First-principles data

Task: estimate the r2SCAN+D3 result for eta-TiNi3 (P63/mmc).
Answer: unit cell volume 179.0 Å³ and number of formula units Z 4

Task: estimate the GGA-PBE result for Na2MnFeF6 (C2/m, monoclinic) (remark: not the ground state).
Answer: cell volume V 252.5 Å³ and number of formula units Z 2

Task: estimate the PET-OMat-S (machine-learned potential) result for LaAuTe (P4/nmm).
Answer: volume of the conventional unit cell 176.3 Å³ and number of atoms in the cell 6

Q: What does vdW-DF2 give for Ca2HfRuO6 (C2/m)?
A: The cell volume is 261.9 Å³, the number of atoms in the cell is 20 and the volume per atom is 13.09 Å³.

Task: estimate the r2SCAN+rVV10 result for Bi3Se2 (R-3m, rhombohedral).
Answer: unit cell volume (hexagonal axes) 449.8 Å³ and number of formula units Z 3

Task: estimate the GGA-PBEsol result for hcp cadmium (P63/mmc, hexagonal).
Answer: unit cell volume 42.23 Å³ and number of atoms in the cell 2

Task: estimate the r²SCAN result for Sr2Ag2In (C2/m).
Answer: volume of the unit cell 591.4 Å³, number of atoms in the cell 20 and volume per atom 29.57 Å³

Q: What does r²SCAN give for TiWCB (R3m, rhombohedral)?
A: The unit cell volume (hexagonal axes, Z = 3) is 127.6 Å³ and the volume per atom is 10.63 Å³.